[Boltzmann equation in PET-OMat, on a structure that the potential relaxed and DFT didn't] Pt2Y6C (C2/m, no. 12), temperature: 300 (remark: without scattering by electrons or spins; metallic, and in good metals electrons carry most of the heat; the lattice part leaves out scattering by electrons, so may be too high): mean lattice thermal conductivity at 300 K by the Boltzmann equation in a learned potential = 1.48 W/(m K), lattice thermal conductivity in its best direction at 300 K by the Boltzmann equation in a learned potential = 1.80 W/(m K), lattice thermal conductivity in its worst direction at 300 K by the Boltzmann equation in a learned potential = 1.24 W/(m K), ratio of the best direction's lattice thermal conductivity to the worst's at 300 K by the Boltzmann equation in a learned potential = 1.44, mean lattice thermal conductivity with one isotope of each element at 300 K by the Boltzmann equation in a learned potential = 1.48 W/(m K), lattice thermal conductivity along a at 300 K by the Boltzmann equation in a learned potential = 1.40 W/(m K)
[r2SCAN+rVV10] amorphous Al0.67Si0.17La0.16O1.59 (remark: a learned potential made the glass): mean Born charge (Al) = 2.73 e, mean Born charge (La) = 3.95 e, mean Born charge (O) = -1.89 e, mean Born charge (Si) = 3.14 e
[G0W0 from r2SCAN] CdLiBO3 (P-1, no. 2): computed band gap by G0W0 = 5.18 eV
[r2SCAN+U] MnGe2O6 (C2/c, no. 15): distance to the next valence band of its spin = 0.00 eV
[r2SCAN] Zn7Ni3 (C2/m, no. 12): states at the Fermi level = 0.38 per eV per atom
[HSE06] Y2GeMoO8 (I-4, no. 82): computed band gap = 4.0 eV
[HSE06 with spin-orbit coupling] Hf2CsP3 (P-3m1, no. 164): computed band gap = 0.0 eV
[PBEsol] Cs2Rb4OTe2 (C2/m): bulk modulus = 15 GPa
[G0W0+BSE] Ca2NCl (P6_3/mmc, no. 194): binding energy of the lowest direct exciton = 0.721 eV, energy of the lowest bright exciton = 3.175 eV, refractive index at 589 nm with excitons = 2.226
[r2SCAN+U] CrSnP2O8 (P2_1/m, no. 11), at 600 K: frequency below which heat is carried (50%) = 53 cm-1, frequency below which heat is carried (90%) = 165 cm-1
[HSE06] diamond cubic Si, Bi_{Si}–Ni_{i} center: net spin moment (charge +1) = 0 μB, net spin moment (charge 0) = 1 μB
[r2SCAN] InZn2AgSr (Imm2, no. 44): width of hyperbolic range = 0.00 eV, mean interband ε2 from 800 to 2500 nm = 31